Calculated properties

Calculations on orthorhombic Ag2K2GeS4 (Fddd) with r²SCAN yield a highest phonon frequency of 397 cm-1, a mean phonon frequency of 164 cm-1, a Debye temperature of the mean phonon frequency of 315 K, a widest phonon gap of 19 cm-1, a zero point energy of 30.5 meV/atom and an isochoric specific heat at 298 K of 0.422 J/(g K).
Calculations on the N_B defect in tetragonal Mn2LaBSi2 (P4/mmm) (on 1 of 4 sublattice sites) with MVS (remark: doubtful: the result may owe much to the strain of another method's geometry) yield a density of states within about 0.4 eV of the Fermi level of 0.355 states/eV per atom, a spin polarisation near the Fermi level of -15.96 %, a net spin moment of the cell of 23.19 μB and a largest spin moment on one atom of 3.296 μB.
Calculations on amorphous GeTeSe (atomic ratio Ge:Te:Se = 32:60:8) with r2SCAN+rVV10 (remark: a learned potential made the glass) yield a harmonic heat capacity (500 K) of 0.232 J/(g K) and a harmonic heat capacity (600 K) of 0.233 J/(g K).
Calculations on orthorhombic Cu4ScGd (Pmna) with HSE06 yield a calculated band gap of 0.00 eV.
Calculations on Ni2In3 (P-3m1) (+1.5% uniaxial strain along [11-20]) with r²SCAN yield a calculated band gap of 0.00 eV.
With HSE06, we obtain for monoclinic W2CuTmO8 (P2/c) (remark: 4f levels left out) a calculated least direct gap of 2.56 eV.
With r2SCAN+rVV10, we obtain for monoclinic C3H16N6O2S3 (C2/c) a bulk modulus of 18 GPa.
With r²SCAN, we obtain for orthorhombic Sc3GeC (Cmcm) an energy above hull of 49 meV/atom, a cohesive energy of 5.52 eV/atom and a density of 4.15 g/cm³.
With HSE06, we obtain for the P_Si–v_Si complex in zinc-blende SiGe (long-range-ordered alloy) (remark: P_Si–v_Si(-3) can rearrange into a lower defect; P_Si–v_Si can rearrange into a lower defect; shallow levels aren't counted) a lowest stable charge of -3 e.
Calculations on the Ni_Zn defect in ZrCuSiAs-type ZnLaAsO with r2SCAN with HSE06 band edges yield a transition level above valence band (0/-1) of 0.60 eV, a transition level below conduction band (0/-1) of 0.71 eV, a transition level above valence band (-1/-2) of 1.04 eV and a transition level below conduction band (-1/-2) of 0.27 eV.
With r2SCAN+rVV10, we obtain for trigonal Hg3SiO2F6 (P-3m1) a mean Bader charge (Hg) of 1.17 e, a mean Bader charge (Si) of 3.41 e, a mean Bader charge (O) of -0.90 e and a mean Bader charge (F) of -0.85 e.
With r2SCAN+U+rVV10, we obtain for MnSn2(BO3)2 (C2/m) a mean spins with what they induce (Mn) of 5 μB.